We ran DFT-r2SCAN on Pr2O2(CN2) (P-3m1) and found that its praseodymium phonon band centre is 148 cm-1, its carbon phonon band centre is 844 cm-1, its oxygen phonon band centre is 405 cm-1 and its nitrogen phonon band centre is 541 cm-1. When Y3O4Cl (Cmcm) is calculated with DFT-r2SCAN, the yttrium phonon band centre is 198 cm-1, the oxygen phonon band centre is 419 cm-1 and the chlorine phonon band centre is 112 cm-1. We ran r2SCAN+U on Cu2CoSiO5 (C2/m) and found that its copper phonon band centre is 203 cm-1, its cobalt phonon band centre is 191 cm-1, its silicon phonon band centre is 572 cm-1 and its oxygen phonon band centre is 481 cm-1. When CrPSeS3 (C2/m) is calculated with r2SCAN+rVV10, the chromium phonon band centre is 232 cm-1, the phosphorus phonon band centre is 391 cm-1, the selenium phonon band centre is 156 cm-1 and the sulfur phonon band centre is 259 cm-1. We ran DFT-r2SCAN on GeB4O7 (Pmn21) and found that its germanium phonon band centre is 161 cm-1, its boron phonon band centre is 840 cm-1 and its oxygen phonon band centre is 603 cm-1. We ran DFT-r2SCAN on Ba2SrO3 (Fddd) and found that its barium phonon band centre is 98 cm-1, its strontium phonon band centre is 130 cm-1 and its oxygen phonon band centre is 248 cm-1. We ran r2SCAN+U on InCrVF6 (P312) and found that its indium phonon band centre is 53 cm-1, its chromium phonon band centre is 332 cm-1, its vanadium phonon band centre is 255 cm-1 and its fluorine phonon band centre is 293 cm-1. When LiRhS4 (P21/c) is calculated with DFT-r2SCAN, the lithium phonon band centre is 347 cm-1, the rhodium phonon band centre is 188 cm-1 and the sulfur phonon band centre is 284 cm-1. When K2BiF5 (Pnma) is calculated with DFT-r2SCAN, the potassium phonon band centre is 130 cm-1, the bismuth phonon band centre is 109 cm-1 and the fluorine phonon band centre is 224 cm-1. We ran r2SCAN+rVV10 on LaGaTe2 (P21/m) and found that its lanthanum phonon band centre is 103 cm-1, its gallium phonon band centre is 101 cm-1 and its tellurium phonon band centre is 97 cm-1. When BaAg2SiSe2S2 (C2) is calculated with r2SCAN+rVV10, the silver phonon band centre is 70 cm-1, the barium phonon band centre is 81 cm-1, the silicon phonon band centre is 376 cm-1, the selenium phonon band centre is 142 cm-1 and the sulfur phonon band centre is 237 cm-1. We ran r2SCAN+U on CaNi2F6 (P-31m) and found that its calcium phonon band centre is 227 cm-1, its nickel phonon band centre is 238 cm-1 and its fluorine phonon band centre is 296 cm-1. When hexagonal Eu(OH)3 is calculated with DFT-r2SCAN (remark: Force constants that were fitted to randomly displaced supercells do give a clearly imaginary mode, which these waves may have missed), the europium phonon band centre is 129 cm-1, the oxygen phonon band centre is 370 cm-1 and the hydrogen phonon band centre is 1585 cm-1. When KErW2O8 (C2/c) is calculated with DFT-r2SCAN, the potassium phonon band centre is 129 cm-1, the erbium phonon band centre is 133 cm-1, the tungsten phonon band centre is 204 cm-1 and the oxygen phonon band centre is 469 cm-1. We ran DFT-r2SCAN on Bi2Si3O9 (P63/m) and found that its bismuth phonon band centre is 110 cm-1, its silicon phonon band centre is 591 cm-1 and its oxygen phonon band centre is 487 cm-1. We ran DFT-r2SCAN on BaSrPtO3 (C2/m) and found that its barium phonon band centre is 110 cm-1, its strontium phonon band centre is 138 cm-1, its platinum phonon band centre is 144 cm-1 and its oxygen phonon band centre is 353 cm-1. When AgTeF6 (Fm-3m) is calculated with DFT-r2SCAN, the ⟨ω_ph⟩ is 193 cm-1, the Θ_D from the first moment of the phonon DOS is 371 K, the maximum phonon gap width Δω_max is 25 cm-1, the vibrational energy at 0 K is 35.9 meV per atom and the constant-volume specific heat capacity at 298 K is 0.517 kJ/(kg K). We ran r2SCAN+rVV10 on AgIn2AsSe2 (I-4m2) and found that its ⟨ω_ph⟩ is 130 cm-1, its Θ_D from the first moment of the phonon DOS is 250 K, its maximum phonon gap width Δω_max is 0 cm-1, its vibrational energy at 0 K is 24.2 meV per atom and its constant-volume specific heat capacity at 298 K is 0.252 kJ/(kg K). We ran r2SCAN+U+rVV10 on FeOCl (Pmmn) and found that its iron phonon band centre is 234 cm-1, its oxygen phonon band centre is 438 cm-1 and its chlorine phonon band centre is 186 cm-1. When wurtzite BAs (P63mc) is calculated with DFT-r2SCAN, the boron phonon band centre is 637 cm-1 and the arsenic phonon band centre is 242 cm-1. When CaP6N12H4 (Cmce) is calculated with DFT-r2SCAN, the calcium phonon band centre is 189 cm-1, the phosphorus phonon band centre is 589 cm-1, the nitrogen phonon band centre is 665 cm-1 and the hydrogen phonon band centre is 1652 cm-1. We ran DFT-r2SCAN on 14H-SiC and found that its silicon phonon band centre is 470 cm-1 and its carbon phonon band centre is 735 cm-1. When Sc3GeSe2 (Immm) is calculated with DFT-r2SCAN, the scandium phonon band centre is 190 cm-1, the germanium phonon band centre is 180 cm-1 and the selenium phonon band centre is 152 cm-1. We ran DFT-r2SCAN on α-CsHF2 (I4/mcm) and found that its cesium phonon band centre is 59 cm-1, its hydrogen phonon band centre is 1269 cm-1 and its fluorine phonon band centre is 216 cm-1. We ran DFT-r2SCAN on xenotime YPO4 (I41/amd) and found that its yttrium phonon band centre is 200 cm-1, its phosphorus phonon band centre is 651 cm-1 and its oxygen phonon band centre is 515 cm-1. We ran DFT-r2SCAN on CrV3Se6 (P-1) and found that its chromium phonon band centre is 187 cm-1, its vanadium phonon band centre is 181 cm-1 and its selenium phonon band centre is 149 cm-1. When Ca5MnS6 (C2/m) is calculated with DFT-r2SCAN, the calcium phonon band centre is 191 cm-1, the manganese phonon band centre is 101 cm-1 and the sulfur phonon band centre is 215 cm-1. We ran DFT-r2SCAN on Ni4B3 (C2/c) and found that its nickel phonon band centre is 219 cm-1 and its boron phonon band centre is 526 cm-1. When Ca5VO6 (C2/m) is calculated with r2SCAN+U, the calcium phonon band centre is 250 cm-1, the vanadium phonon band centre is 212 cm-1 and the oxygen phonon band centre is 365 cm-1. When ZrAl8C7 (R-3m) is calculated with DFT-r2SCAN, the ⟨ω_ph⟩ is 457 cm-1, the Θ_D from the first moment of the phonon DOS is 877 K, the maximum phonon gap width Δω_max is 36 cm-1, the vibrational energy at 0 K is 85.1 meV per atom and the constant-volume specific heat capacity at 298 K is 0.684 kJ/(kg K). We ran r2SCAN+rVV10 on Ca3AsBr3 (Pm-3m) and found that its calcium phonon band centre is 172 cm-1, its arsenic phonon band centre is 145 cm-1 and its bromine phonon band centre is 91 cm-1. We ran DFT-r2SCAN on half-Heusler ScNiBi (F-43m) and found that its ⟨ω_ph⟩ is 161 cm-1, its Θ_D from the first moment of the phonon DOS is 309 K, its maximum phonon gap width Δω_max is 44 cm-1, its vibrational energy at 0 K is 29.9 meV per atom and its constant-volume specific heat capacity at 298 K is 0.226 kJ/(kg K).